Compound & Symmetry & System & observed & Theory & Remark & Result \\
\hline
LiNbO3-type ZnTiO3 & R3c & - & ZnTiO3 (R-3): standard entropy = 95 J/(mol K) (298 K) & DFT-r2SCAN & - & lattice vibrational entropy at 50 K 4.5 J/(mol K); lattice vibrational entropy at 100 K 20.5 J/(mol K); lattice vibrational entropy at 200 K 59.5 J/(mol K); lattice vibrational entropy at 298 K 94.0 J/(mol K); lattice vibrational entropy at 600 K 169.0 J/(mol K); lattice vibrational entropy at 1000 K 230.0 J/(mol K) \\
PrPtPdAl & P63mc & - & - & PBEsol+DMFT & - & Sommerfeld coefficient γ 4.844 mJ/(mol K²) \\
LaCrS3 & Pnma & - & - & DFT-r2SCAN & - & molar heat capacity at constant volume at 50 K 22.5 J/(mol K); molar heat capacity at constant volume at 100 K 62.5 J/(mol K); molar heat capacity at constant volume at 200 K 101.0 J/(mol K); molar heat capacity at constant volume at 298 K 113.0 J/(mol K); molar heat capacity at constant volume at 600 K 121.5 J/(mol K); molar heat capacity at constant volume at 1000 K 123.5 J/(mol K) \\
La2RhGa3 & Fmmm & - & - & DFT-r2SCAN & - & energy above the convex hull 77 meV atom⁻¹; cohesive energy of the solid 4.41 eV per atom; DOS at the Fermi level 0.67 per eV per atom; γ_bare 9.42 mJ/(mol K²); volumetric mass density 7.01 g/cc \\
ScW6Mo5 & Immm & - & - & DFT-r2SCAN & - & energy above the convex hull 67 meV atom⁻¹; cohesive energy of the solid 6.61 eV per atom; DOS at the Fermi level 0.50 per eV per atom; γ_bare 14.3 mJ/(mol K²); volumetric mass density 14.08 g/cc; ΔH_f (incl. SOC) 0.070 eV per atom \\
ZrNbCO & P4/mmm & - & - & PBEsol+DMFT & - & Sommerfeld coefficient γ 3.812 mJ/(mol K²) \\
SrCaAuSb & F-43m & - & - & r2SCAN+rVV10 & - & molar heat capacity at constant volume at 50 K 57.2 J/(mol K); molar heat capacity at constant volume at 100 K 83.6 J/(mol K); molar heat capacity at constant volume at 200 K 95.2 J/(mol K); molar heat capacity at constant volume at 298 K 97.6 J/(mol K); molar heat capacity at constant volume at 600 K 99.2 J/(mol K); molar heat capacity at constant volume at 1000 K 99.6 J/(mol K) \\
Y2CoPdC & P4/mmm & -1% (001) biaxial strain & - & PBEsol+DMFT & - & Sommerfeld coefficient γ 7.390 mJ/(mol K²) \\
Y2FeZnC & P4/mmm & uniaxially strained by +1.2% along [110] & - & PBEsol+DMFT & - & Sommerfeld coefficient γ 6.845 mJ/(mol K²) \\
La2Au2SnSi & P3m1 & - & - & DFT-r2SCAN & - & energy above the convex hull 45 meV atom⁻¹; cohesive energy of the solid 4.68 eV per atom; DOS at the Fermi level 0.34 per eV per atom; γ_bare 4.74 mJ/(mol K²); volumetric mass density 9.00 g/cc; ΔH_f (incl. SOC) -0.924 eV per atom \\
AlCl4 & C2/m & - & - & r2SCAN+rVV10 & - & molar heat capacity at constant volume at 50 K 36.0 J/(mol K); molar heat capacity at constant volume at 100 K 67.0 J/(mol K); molar heat capacity at constant volume at 200 K 99.5 J/(mol K); molar heat capacity at constant volume at 298 K 111.5 J/(mol K); molar heat capacity at constant volume at 600 K 121.0 J/(mol K); molar heat capacity at constant volume at 1000 K 123.5 J/(mol K) \\
Ti2W3CN4 & P3m1 & - & - & PBEsol+DMFT & - & Sommerfeld coefficient γ 14.15 mJ/(mol K²) \\
Mg4SnBi & C2/c & - & - & DFT-r2SCAN & - & energy above the convex hull 129 meV atom⁻¹; cohesive energy of the solid 2.20 eV per atom; DOS at the Fermi level 0.30 per eV per atom; γ_bare 4.26 mJ/(mol K²); volumetric mass density 4.54 g/cc; ΔH_f (incl. SOC) -0.123 eV per atom \\
AgNiSnS4 & Imma & - & - & DFT-r2SCAN & - & energy above the convex hull 47 meV atom⁻¹; cohesive energy of the solid 3.61 eV per atom; DOS at the Fermi level 0.26 per eV per atom; γ_bare 4.34 mJ/(mol K²); volumetric mass density 4.96 g/cc; ΔH_f (incl. SOC) -0.381 eV per atom \\
Ge0.3Sb0.18Te0.52 glass & - & - & - & r2SCAN+rVV10 & a learned potential made the glass & phonon entropy S_ph (T = 300 K) 5.71 k_B per atom; E_ZPE 19.3 meV atom⁻¹ \\
NiPdZn2As2 & P-4m2 & uniaxially strained by +0.75% along [100] & - & PBEsol+DMFT & - & Sommerfeld coefficient γ 5.370 mJ/(mol K²) \\
NaTl3Sb2Te6 & C2/m & - & - & r2SCAN+rVV10 & - & energy above the convex hull 38 meV atom⁻¹; cohesive energy of the solid 2.72 eV per atom; DOS at the Fermi level 0.44 per eV per atom; γ_bare 12.5 mJ/(mol K²); volumetric mass density 7.16 g/cc; ΔH_f (incl. SOC) -0.297 eV per atom \\
Mg2Cu3S4Te & R3m & - & - & PBEsol+DMFT & - & Sommerfeld coefficient γ 13.82 mJ/(mol K²) \\
La2MgIr5B2 & P4/mbm & - & - & DFT-r2SCAN & - & energy above the convex hull 190 meV atom⁻¹; cohesive energy of the solid 6.32 eV per atom; DOS at the Fermi level 0.31 per eV per atom; γ_bare 7.3 mJ/(mol K²); volumetric mass density 13.48 g/cc; ΔH_f (incl. SOC) -0.539 eV per atom \\
Y2CoGa & P21/m & - & - & DFT-r2SCAN & - & energy above the convex hull 113 meV atom⁻¹; cohesive energy of the solid 4.30 eV per atom; DOS at the Fermi level 0.71 per eV per atom; γ_bare 6.72 mJ/(mol K²); volumetric mass density 5.71 g/cc \\
IrRh & Pmmn & - & - & PBEsol+DMFT & - & Sommerfeld coefficient γ 5.442 mJ/(mol K²) \\
CeCo2Ge2 & I4/mmm & - & - & DFT-r2SCAN & - & energy above the convex hull 0.0 meV atom⁻¹; cohesive energy of the solid 4.78 eV per atom; DOS at the Fermi level 0.78 per eV per atom; γ_bare 9.25 mJ/(mol K²); volumetric mass density 8.10 g/cc \\
LaPdAgIn & R3m & - & - & DFT-r2SCAN & - & energy above the convex hull 72 meV atom⁻¹; cohesive energy of the solid 3.92 eV per atom; DOS at the Fermi level 0.93 per eV per atom; γ_bare 8.80 mJ/(mol K²); volumetric mass density 8.27 g/cc \\
Ru8Ga & I4/mmm & - & - & PBEsol+DMFT & - & Sommerfeld coefficient γ 20.025 mJ/(mol K²) \\
Ni2Pt6Zn & P42/mnm & - & - & DFT-r2SCAN & - & energy above the convex hull 22 meV atom⁻¹; cohesive energy of the solid 5.20 eV per atom; DOS at the Fermi level 0.71 per eV per atom; γ_bare 15.12 mJ/(mol K²); volumetric mass density 17.7 g/cc; ΔH_f (incl. SOC) -0.197 eV per atom \\
LaCu2Al4Si & P4/nmm & - & - & DFT-r2SCAN & - & energy above the convex hull 0.0 meV atom⁻¹; cohesive energy of the solid 4.32 eV per atom; DOS at the Fermi level 0.21 per eV per atom; γ_bare 3.92 mJ/(mol K²); volumetric mass density 4.78 g/cc \\
TaCo2Ga & P4/mmm & - & - & PBEsol+DMFT & - & Sommerfeld coefficient γ 15.064 mJ/(mol K²) \\
τ-Zr2Ni21B6 & - & - & - & DFT-r2SCAN & - & energy above the convex hull 0.0 meV atom⁻¹; cohesive energy of the solid 5.41 eV per atom; DOS at the Fermi level 0.66 per eV per atom; γ_bare 45.2 mJ/(mol K²); volumetric mass density 8.50 g/cc \\
VSnS3Se & Pm & - & - & PBEsol+DMFT & - & Sommerfeld coefficient γ 25.728 mJ/(mol K²) \\
chalcopyrite CuAlTe2 & - & - & - & r2SCAN+rVV10 & - & molar heat capacity at constant volume at 50 K 37.2 J/(mol K); molar heat capacity at constant volume at 100 K 65.6 J/(mol K); molar heat capacity at constant volume at 200 K 87.2 J/(mol K); molar heat capacity at constant volume at 298 K 93.6 J/(mol K); molar heat capacity at constant volume at 600 K 98.0 J/(mol K); molar heat capacity at constant volume at 1000 K 99.2 J/(mol K) \\
Ni4IrPt3 & C2/m & - & - & DFT-r2SCAN & - & energy above the convex hull 33 meV atom⁻¹; cohesive energy of the solid 5.42 eV per atom; DOS at the Fermi level 0.98 per eV per atom; γ_bare 18.48 mJ/(mol K²); volumetric mass density 16.17 g/cc; ΔH_f (incl. SOC) -0.068 eV per atom \\
AcHg2F8 & I422 & - & - & DFT-r2SCAN & - & energy above the convex hull 112 meV atom⁻¹; cohesive energy of the solid 3.50 eV per atom; DOS at the Fermi level 0.83 per eV per atom; γ_bare 21.4 mJ/(mol K²); volumetric mass density 6.76 g/cc; ΔH_f (incl. SOC) -2.455 eV per atom \\